First-principles data

Ca9Te2Se (C2/m)
functional: MACE-MPA-0 (machine-learned potential)
formation energy: -0.77 eV/atom

BaTeS3 (Pnma), Te 3d core level, reference: NiTe2, in space group 164
functional: DFT-r2SCAN
binding energy from the valence band top: 574.35 eV
binding energy shift: 1.73 eV
initial state part of the shift: 0.45 eV
screening part of the shift: 1.28 eV

TaSi2/InP(110) metal-semiconductor junction
functional: r²SCAN with HSE06 band edges
remark: this method failed a lab check: a barrier's change between two contacts on one III–V crystal; this method failed a lab check: a barrier's change between two nitrides or other such compounds on Si or Ge
electron barrier: 0.32 eV
hole barrier: 1.02 eV

Bi3AuFe (P21/m)
functional: PET-OMat-S (machine-learned potential)
remark: without LO-TO splitting
highest zone-center phonon frequency: 227 cm-1

Mg3PdCu2In3 (P-62m)
functional: DFT-r2SCAN
plasma frequency: 5.99 eV
rms Fermi velocity: 8.81 ×10⁵ m/s
resistivity times mean free path: 13.0 ×10⁻¹⁶ Ω m²
lowest plasma frequency: 5.87 eV
highest plasma frequency: 6.23 eV
resistivity times mean free path along best axis: 12.0 ×10⁻¹⁶ Ω m²

HfSr2O4 (I4/mmm), external pressure of 15 GPa
functional: DFT-r2SCAN
calculated smallest direct gap: 4.418 eV

ZnCs4P2 (R-3m), +1.6% equibiaxial strain in (0001), other strain components zero
functional: DFT-PBEsol
remark: doubtful
static dielectric constant: 9.9

Mn2AlSi (P4/mmm), (110) surface, 8.1 Å film
functional: MS-PBEl
remark: doubtful: it includes the strain energy of another functional's geometry
surface energy: 1.42 J/m2

Be4Sr3BaSi4 (P-3m1), (10-14) facet
functional: DFT-r2SCAN
work function: 3.03 eV

CdCeCsSe3 (Cmcm), for T = 300 K
functional: r²SCAN+rVV10
median speed (heat carriers along the worst direction): 0.83 km/s
median lifetime (heat carriers along the worst direction): 12 ps

C4H5NO3 (P212121), at 3 GPa
functional: r²SCAN+D3(BJ)
calculated smallest direct gap: 4.496 eV

Cr2Mo3 (P4/mmm)
functional: PET-OMat-S (machine-learned potential)
lowest optical phonon at the zone centre (negative if imaginary): 63.51 cm⁻¹